Within HSE06, TaB (space group Fm-3m) is found to have a unit cell volume (8 atoms) of 95.83 Å³.

Pb2SnHfO6 (space group P4mm) was studied in PBEsol, where its unit cell volume equals 138.8 Å³ and its number of formula units Z equals 1.

Within rev-vdW-DF2, MgLu (space group Pm-3m) is found to have a unit cell volume (2 atoms) of 50.26 Å³.

ZrRuAg2 (space group I4/mmm) was studied in PBEsol, where its unit cell volume equals 131.7 Å³ and its number of formula units Z equals 2.

Within MACE-MPA-0 (machine-learned potential), As2O5 (space group C2/c) is found to have a unit cell volume (28 atoms) of 362.8 Å³.

ScSbSe2Te (space group R3m) was studied in r2SCAN+rVV10, where its unit cell volume (hexagonal axes, Z = 3) equals 409.9 Å³.

Within PET-OMat-S (machine-learned potential), ordered Ga0.5Al0.5P0.25Sb0.75 (space group R3m) is found to have a unit cell volume (hexagonal axes) of 668.1 Å³, a number of atoms in the cell of 24 and a volume per atom of 27.84 Å³.

Within r2SCAN, Ca4TiSiO8 (space group Cmmm) is found to have a unit cell volume of 321.0 Å³ and a number of atoms in the cell of 28.

Within HSE06, RbLuTe2 (space group P6_3/mmc) is found to have a unit cell volume of 291.7 Å³ and a number of atoms in the cell of 8.

BeMg3S2Te2 (space group R3m) was studied in HISS, where its unit cell volume (hexagonal axes, Z = 3) equals 601.0 Å³.

InAlO3 (space group R-3c) was studied in PBE, where its unit cell volume (hexagonal axes) equals 370.5 Å³, its number of formula units Z equals 6 and its volume per atom equals 12.35 Å³.

PbSi5C4Ge2 (space group P3m1) was studied in PBEsol, where its unit cell volume equals 174.0 Å³, its number of atoms in the cell equals 12 and its volume per atom equals 14.50 Å³.